First-principles data

| Compound | Space group | System | Functional | Result |
|---|---|---|---|---|
| wurtzite ZnO | P63mc, No. 186 | Ga(Zn)–In(Zn) center | HSE06 hybrid DFT | total magnetic moment in charge state +2 0 μ_B |
| orthorhombic BaLaAuTe3 | Pnma, No. 62 | - | r2SCAN+rVV10 | ⟨q_Bader⟩(Ba) 1.42 e; ⟨q_Bader⟩(La) 1.73 e; ⟨q_Bader⟩(Au) -0.42 e; ⟨q_Bader⟩(Te) -0.91 e |
| orthorhombic Sr2Si5N8 | Pmn21, No. 31 | - | HSEsol | ΔH_f -1.39 eV/atom |
| tetragonal PdPtGe | P4/nmm, No. 129 | - | SOGGA | N(E) within ~0.4 eV of E_F 0.182 states/eV per atom |
| trigonal La3YLu2O9 | P3m1, No. 156 | -3% biaxial strain in the (10-10) plane | revTPSS | calculated smallest direct gap 3.712 eV |
| rhombohedral Ga2(SeO4)3 | R-3, No. 148 | - | r2SCAN meta-GGA | effective mass of electrons 0.53 mₑ |
| trigonal Y2Ge2N4Se | P-3, No. 147 | - | r2SCAN+rVV10 | magnetic moment per atom 0.00 μ_B/atom |
| triclinic NaP15 | P-1, No. 2 | point defect O(P), site 2i at 0.11 0.91 0.35 | HSE06 hybrid DFT | ε(+1/-1) − E_v 1.47 eV; E_c − ε(+1/-1) 0.57 eV |
| orthorhombic NaCdAlF6 | Pnma, No. 62 | - | DD-r2SCANH with spin-orbit coupling | calculated E_g 10.98 eV |
| K3NaU2Te6 | C2/m | - | r2SCAN+rVV10 | n(K 3p) per atom summed over filled states 6.0; centroid of the occupied K 3p PDOS (E_F = 0) -14.24 eV; n(U 6d) per atom summed over filled states 2.4; n(U 5f) per atom summed over filled states 2.9; centroid of the occupied U 5f PDOS (E_F = 0) -0.85 eV; n(Te 5s) per atom summed over filled states 1.7 |
| Ti4Nb3Sn | P4/mmm | - | r2SCAN meta-GGA | DOS at E_F with SOC 0.78 per eV per atom |
| monoclinic La8Co2Ru | C2/m, No. 12 | - | r2SCAN meta-GGA | calculated E_g 0.00 eV |
| TaP (001)/Mo3Al2C (100) junction | - | - | r2SCAN+rVV10 | shortest interatomic distance across the interface 2.10 angstrom |
| hexagonal WMo3Se8 | P-6m2, No. 187 | at 300 K | r2SCAN+rVV10 | lattice thermal conductivity 34 W/(m K); κ_L (isotopically pure) 38 W/(m K); κ_ph with boundary scattering for 100 nm grains 15 W/(m K); lattice thermal diffusivity (D_lat) 19 mm²/s; constant-volume heat capacity 1.84 MJ/(m³ K); anharmonic phonon line width in % of frequency (heat-capacity-weighted average) 0.27 |
| tetragonal YTaNbIr2 | I-4m2, No. 119 | - | r2SCAN meta-GGA | bulk modulus 177 GPa |
| orthorhombic CsTbZnSe3 | Cmcm, No. 63 | - | r2SCAN+rVV10 | effective mass of electrons along the crystallographic a axis 0.26 mₑ; m_e*[001] 1.3 mₑ; conduction-band effective mass along b 2.2 mₑ |
| Nb2O2F3 | C2/c | - | r2SCAN shifted to the HSE06 gap | long-wavelength refractive index 2.56; optical permittivity ε_opt 6.54; RI at 589 nm 2.45; birefringence Δn at long wavelengths 0.442; birefringence value (Δn) at λ = 589 nm 1.652; direct absorption onset at α = 1 μm⁻¹ 1.42 eV |
| SrEuNiO2Br2 | I4mm | - | r2SCAN+U | hole effective mass in the ab plane 46 mₑ |
| tetragonal AuGaTe2 | I-42d, No. 122 | - | PET-MAD-S 1.6+D3(BJ) (machine-learned potential) | ΔH_f -0.24 eV/atom |
| monoclinic C6Cl4S6Ru2 | C2/m, No. 12 | at 2 GPa | BEEF-vdW | volume per atom 24.8 Å³/atom |
| trigonal Zr2TiSe3Te3 | P3m1, No. 156 | at 3 GPa | HSE06+D3(BJ) | calculated E_g 0.00 eV |
| YbGeTe3 | P-31m | - | r2SCAN+rVV10 | size of the spin moment per ytterbium atom with spin-orbit interaction included 0.43 μ_B |
| KZnSb | P-6m2 | - | r2SCAN meta-GGA | Kurtz–Perry effective second-harmonic generation coefficient d_KP 112 pm/V; d_max for E(2ω) ∥ E(ω) 163 pm/V; Miller coefficient 0.202 pm/V |
| monoclinic BaSr2Al2Sb4 | C2/m, No. 12 | - | HSE06 hybrid DFT | calculated E_g 0.00 eV |